DFT results

formula  symmetry  theory  theoretical minimum direct band gap [eV]
Sr5O(AsO4)3  P63/m  HSE06 hybrid DFT  3.57